DFT results

## Au2MnAl (Pmma)
DFT (r2SCAN) results
magnetic moment: 0.00 μB per formula unit

## Cr3Co (Cmcm)
BEEF-vdW results
remark: doubtful; another spin order may be lower
net moment per formula unit: 2.81 μB

## cristobalite-type BAsO4 (I-4)
DFT-PBEsol results
total magnetic moment per formula unit: 0.00 μB

## HfSe5 (Cmcm)
hybrid DFT (HSE06) results
net moment: 0.00 μB/formula unit

## Sc5Hf3Hg3B12Bi (P3m1)
DFT (r2SCAN) results
net moment per formula unit: 0.00 μB

## Ni2Pd6B (Pmmm)
DFT-PBEsol results
remark: the magnetic order is undecided
magnetic moment: 2.18 μB per formula unit

## BaThO3 (R3c)
r²SCAN+rVV10 results
total magnetic moment per formula unit: 0.00 μB

## Ca2CeScO5 (Cmcm)
r²SCAN+U results
remark: the magnetic order is undecided
magnetic moment per formula unit: 1.00 μB

## Fe2PtPd (P4/mmm)
DFT (r2SCAN) results
total magnetic moment: 6.96 μB per formula unit

## Y4Rh4Si7 (Imm2)
DFT (r2SCAN) results
net magnetic moment: 0.00 μB/formula unit

## MnNi7 (Fm-3m)
OFR2 results
magnetic moment per formula unit: 7.85 μB

## UFeAl2 (Cmcm)
DFT (r2SCAN) results
net magnetic moment: 1.89 μB per formula unit